{"compound": "K2ZnHfO4", "space_group": "I-4", "method": "r²SCAN", "calculated energy band gap [eV]": 3.59}
{"compound": "HfO2", "space_group": "P21/c", "system": "F migration by the vacancy mechanism, monoclinic, on O's site, paired with a vacancy of O, charge +1", "method": "r²SCAN", "E_mig within the (1 0 0) plane [eV]": 2.98, "energy of the highest-lying transition state in which the impurity atom moves [eV]": 2.33, "upper bound to the energy barrier for migration in three dimensions [eV]": 3.27}
{"compound": "HoAuAl", "space_group": "Pnma", "method": "r²SCAN", "real relative permittivity (n² − k²) at 633 nm": -3.6, "imaginary dielectric function ε_2(633 nm)": 18}
{"compound": "MnFe4Ga", "space_group": "P-3m1", "method": "r²SCAN", "V/N [Å3/atom]": 12.2}
{"compound": "Ba4HfTi3O12", "space_group": "I4mm", "method": "r²SCAN", "⟨V_Bader⟩(Ba) [Å^3]": 20.8, "⟨V_Bader⟩(Hf) [Å^3]": 9.7, "⟨V_Bader⟩(Ti) [Å^3]": 7.1, "⟨V_Bader⟩(O) [Å^3]": 12.6}
{"compound": "Magnéli phase V7O13", "method": "r2SCAN+U", "shear modulus G [GPa]": 94, "Young's modulus [GPa]": 245}
{"compound": "Ca2Ir2Si2B", "space_group": "C2/m", "method": "r²SCAN", "compression modulus [GPa]": 102}
{"compound": "L21 TaFe2Al", "method": "GGA-PBEsol", "softest optical mode frequency at q = 0 (negative if unstable) [1/cm]": 215.5, "average lattice thermal conductivity at 300 K [W/m-K]": 30.63, "κ_l,avg (300 K, no isotope scattering) [W/m-K]": 30.95}
{"compound": "C3H12Ga2N2Se7", "space_group": "P21", "method": "r2SCAN+SOC", "spin splitting of the valence band [meV]": 16, "conduction-electron spin splitting [meV]": 0.00}
{"compound": "NaMnAs", "space_group": "P4/nmm", "method": "r²SCAN", "calculated energy band gap [eV]": 0.97}
{"compound": "Cu2MgSiSe3S", "space_group": "Cm", "system": "fluorine substituting for selenium (F_Se), 4b position, fractional coordinates 0.12, 0.23, 0.74, optimal growth conditions for forming the defect", "method": "r2SCAN with HSE06 band edges", "formation energy in the +1 charge state with the Fermi level at the valence band maximum [eV]": 1.09, "formation energy in the 0 charge state with the Fermi level at the valence band maximum [eV]": 2.85, "formation energy in the -1 charge state with the Fermi level at the valence band maximum [eV]": 3.94}
{"compound": "magnesium selenide (MgSe)", "space_group": "P42/mnm", "method": "a fit to the RPA's screening (on r2SCAN's bands)", "range-separation parameter [Å⁻¹]": 1.12}
{"compound": "La5In3S", "space_group": "P-1", "method": "r²SCAN", "net spin moment [μ_B/atom]": 0.07}
{"compound": "La5P4S", "space_group": "Immm", "method": "r2SCAN+rVV10", "remark": "metallic, and in good metals electrons carry most of the heat", "electronic thermal conductivity at 300 K from the Wiedemann–Franz law (r2SCAN) [W/m-K]": 28, "B/G ratio": 1.66, "longitudinal speed of sound [km s⁻¹]": 5.27, "transverse speed of sound [km s⁻¹]": 3.05, "average acoustic velocity [km s⁻¹]": 3.38, "Debye temperature (Θ_D) [K]": 335, "glass limit of κ_lat [W/m-K]": 0.70}
{"compound": "ZnAlAsSe", "space_group": "R3m", "system": "aluminum vacancy (V_Al)", "method": "r2SCAN with HSE06 band edges", "zero-phonon line (ZPL) for electron capture at q = 0 [eV]": 1.60, "lattice relaxation energy for electron capture by the 0 charge state [eV]": 0.28, "average phonon energy ⟨ħω⟩ for electron trapping at a defect of charge 0 [meV]": 19, "lower bound on the Huang–Rhys factor S for electron capture in charge state 0": 14.4, "classical NMP barrier (e⁻ capture, initial charge state 0) [eV]": 1.54, "emission peak energy for radiative electron capture in charge state 0 [eV]": 1.32}
{"compound": "Hf2TiAg", "space_group": "P4/mmm", "method": "GGA-PBEsol", "formation enthalpy [eV per atom]": -0.06}